DFT results

At the r2SCAN+rVV10 level, BiScTe3 (C2/m) shows an εs of 26.1. According to DFT-r2SCAN, BiTaO4 (P-1) has an εs of 52.7. In experiments on BiTaO4 (phase not stated), the static permittivity is 43.5 (ceramic, microwave frequency). At the DFT-PBEsol level, rock salt KH shows an εs of 7.8. At the DFT-PBEsol level, In2GaAlO6 (Cm) shows an εs of 14.0. According to PBE+D3(BJ), SiV2MoO10 (P-4) has an εs of 12.8. According to r2SCAN+rVV10, RaHfS3 (Pnma) has an εs of 20.4. At the DFT-PBEsol level, SrHgO2 (R-3m) (using the BaHgO2 cell parameters) shows an εs of 10.2. At the DFT-PBE level, YSc2InN4 (R3m) shows an εs of 56.0. At the DFT-PBE level, Li3AgCl3Br (I4mm) (+2% [110] uniaxial strain) shows an εs of 16.8. According to DFT-PBEsol, Mg2CdZnS4 (C2/m) (remark: doubtful) has an εs of 29.0. According to DFT-PBEsol, ScInO3 (R-3) ((0001) biaxial strain, ε = -1%) has an εs of 13.1. According to DFT-r2SCAN, K3TbF6 (R3) has an εs of 5.5.